DFT results

HSE06 gives HfRu4Pt in F-43m a calculated bandgap energy of 0.00 eV.

r2SCAN+rVV10 predicts that BaCaBi in I4/mmm has a calculated bandgap energy of 0.00 eV.

mBEEF gives VNbCN in I41md a calculated bandgap energy of 0.00 eV.

evGW0@r2SCAN gives HfZrRh2Sb2 in R3m a calculated bandgap energy of 1.71 eV.

HSE12s gives a (0001)-oriented film of TaRh3 (thickness ≈ 11 Å, Ni substituted for the outermost Rh) a calculated bandgap energy of 0.00 eV.

PBE+U gives Cs2W3O9(TeO3) in P63 a calculated bandgap energy of 3.16 eV.

HSE06 gives Rh2MoO6(001) surface in P42/mnm (thickness t = 18.0 Å) (remark: doubtful) a calculated bandgap energy of 0.62 eV.

r2SCAN+rVV10 gives clinopyroxene NaFeGe2O6(110) surface (thickness t = 13.1 Å) (remark: not the ground state) a calculated bandgap energy of 1.73 eV.

HSE06 predicts that Mg2HgZnSe4 in I-42m has a calculated bandgap energy of 2.09 eV.

HSE06 gives FePS3 (iron phosphorus trisulfide) in C2/m a calculated bandgap energy of 2.66 eV.

r2SCAN+rVV10 gives KAlSi3CS6 in R3m a calculated bandgap energy of 2.16 eV.

r2SCAN+SOC predicts that Ba2SrAg(100) surface in Pnma (thickness t = 4.2 Å) has a calculated bandgap energy of 0.00 eV.